Calculated properties

ZnTi₂Sb₃ [P4̄m2]
functional: r2SCAN
elastic constant (C11): 167 GPa
elastic constant (C12): 64.4 GPa
elastic constant (C13): 51.2 GPa
elastic constant (C33): 174 GPa
elastic constant (C44): 51.3 GPa
elastic constant (C66): 89.3 GPa

BiY₃O₃ [C2/m], Bi-on-O antisite defect, Wyckoff position 4i (0.06, 0, 0.19), at the chemical potential limit that most favours the defect
functional: r2SCAN with HSE06 band edges
remark: further charges may be stable
formation energy with Fermi level in mid gap: 2.26 eV

Al₃GaSb₄ [P4̄3m], conduction electrons
functional: HSE06 + SOC
Seebeck coefficient at 600 K (doping 1e+18 per cm³): -342 μV/K
Seebeck coefficient at 600 K (doping 1e+19 per cm³): -168 μV/K
Seebeck coefficient at 600 K (doping 1e+20 per cm³): -84 μV/K

film of Hf₂S(0001) on Mg₄Nb₂O₉(0001)
functional: r2SCAN+rVV10
remark: this method failed a lab check: work of separation
work of separation: 2.63 J/m²

Ag₉Pd₂La₃ [Immm]
functional: r2SCAN
electrons per atom (filled shells, Ag 4d): 9.8
band centre from the Fermi level (filled shells, Ag 4d): -5.00 eV

AlHf₃ [Pm3̄m]
functional: r2SCAN
mean Bader basin volume (Hf): 19.7 Å³
mean Bader basin volume (Al): 21.4 Å³

C6H14N4O2 [C2/c]
functional: r2SCAN+rVV10
gap slope with pressure: -101 meV/GPa
calculated gap slope with log volume: 1.82 eV
calculated least direct gap slope with log volume: 2.08 eV
hydrostatic bulk modulus: 18.0 GPa

RuHg₇Ag₁₄Si₆O₂₈ [C2]
functional: r2SCAN
volume: 14.6 Å³/atom

CoW₂ [Cmmm]
functional: r2SCAN
density of states within about 0.2 eV of the Fermi level: 0.874 states/eV per atom

MgHgO2 [R-3m], F on O's site
functional: HSE06
transition level above valence band (+1/0): 2.05 eV
transition level below conduction band (+1/0): 1.16 eV
transition level above valence band (0/-1): 2.81 eV
transition level below conduction band (0/-1): 0.40 eV

Al₂MnSi [P4₂/mnm]
functional: r2SCAN
density: 3.76 g/cm³
energy above competing phases: 88 meV/atom
cohesive energy: 3.93 eV/atom

ThCr2Si2-type Co₂SrP₂
functional: r2SCAN
plasma frequency: 4.35 eV
rms Fermi velocity: 5.05 ×10⁵ m/s
resistivity times mean free path: 13.7 ×10⁻¹⁶ Ω m²
lowest plasma frequency: 2.88 eV
highest plasma frequency: 4.92 eV
resistivity times mean free path along best axis: 10.7 ×10⁻¹⁶ Ω m²